Computed values

When IrCuAl (space group P3m1) is calculated with DFT-PBEsol, the elastic stiffness coefficient c13 is 119.3 GPa, the elastic stiffness coefficient c33 is 357.9 GPa, the elastic stiffness coefficient c44 is 62.66 GPa, the Drude plasma energy ħω_p averaged over directions is 5.614 eV, the free-carrier plasma energy in the ab plane is 5.902 eV and the ωp ∥ c is 4.989 eV.